Calculated properties

CaCuSF in P4/nmm, no. 129, substitutional Nd on the Ca site (Nd(Ca)), Δμ at the growth limit of lowest defect ΔHf by r2SCAN with HSE06 band edges (remark: further charges may be stable) => E_f(q = +1, EF = E_VBM) -0.49 eV, E_f(q = -1, EF = E_VBM) 5.07 eV
Sn3W2O9 in P63/m by DFT (r2SCAN) => magnetic moment 0.0 μ_B/atom
NiV₃(PO₄)₆ in P1, no. 1 by r2SCAN+U => average electron effective mass 1.70 m_0
Sr₂Ti₃O₈ in C2/m, no. 12, Ti 2p3/2 core-level photoemission by hybrid DFT (HSE06) => binding energy relative to the valence band maximum 455.19 eV